| compound | space group | theory | result |
|---|---|---|---|
| BiSn₂Sc₆Te₃ | C2/m | r2SCAN+rVV10 | avg. Bader charge (Sc) 1.54 e; avg. Bader charge (Sn) -1.78 e; avg. Bader charge (Bi) -1.56 e; avg. Bader charge (Te) -1.38 e |
| VLaF₆ | Fm-3m | r2SCAN+U | avg. Bader charge (La) 2.41 e; avg. Bader charge (V) 2.17 e; avg. Bader charge (F) -0.76 e |
| ScZnTlCl₆ | P-31c | r2SCAN+rVV10 | avg. Bader charge (Tl) 0.80 e; avg. Bader charge (Zn) 1.24 e; avg. Bader charge (Sc) 2.02 e; avg. Bader charge (Cl) -0.68 e |
| La₂SrGe₆ | P6/mmm | DFT-r2SCAN | avg. Bader charge (Sr) 1.38 e; avg. Bader charge (La) 1.49 e; avg. Bader charge (Ge) -0.73 e |
| GaTi₄SiN₂ | P-6m2 | DFT-r2SCAN | avg. Bader charge (Ti) 1.47 e; avg. Bader charge (Ga) -1.00 e; avg. Bader charge (Si) -1.14 e; avg. Bader charge (N) -1.88 e |
| AlTeI | C2/m | r2SCAN+rVV10 | avg. Bader charge (Al) 2.05 e; avg. Bader charge (Te) -1.31 e; avg. Bader charge (I) -0.73 e |
| Zn₆Cu₂Ni | P-3m1 | DFT-r2SCAN | avg. Bader charge (Ni) -0.29 e; avg. Bader charge (Cu) -0.16 e; avg. Bader charge (Zn) 0.10 e |
| stibiocolumbite (NbSbO₄) | - | DFT-r2SCAN | avg. Bader charge (Nb) 2.88 e; avg. Bader charge (Sb) 2.04 e; avg. Bader charge (O) -1.23 e |
| Al₂Zn₅S₈ | I-4m2 | DFT-r2SCAN | avg. Bader charge (Zn) 0.95 e; avg. Bader charge (Al) 2.33 e; avg. Bader charge (S) -1.18 e |
| MgSrGe₂ | Pnma | DFT-r2SCAN | avg. Bader charge (Sr) 1.34 e; avg. Bader charge (Mg) 1.51 e; avg. Bader charge (Ge) -1.43 e |
| C₁₃H₉NO₃ | P-1 | r2SCAN+rVV10 | avg. Bader charge (C) 0.30 e; avg. Bader charge (O) -1.19 e; avg. Bader charge (N) -1.28 e |
| AuPd₅Ge | P4/mmm | DFT-r2SCAN | avg. Bader charge (Pd) -0.09 e; avg. Bader charge (Au) -0.18 e; avg. Bader charge (Ge) 0.63 e |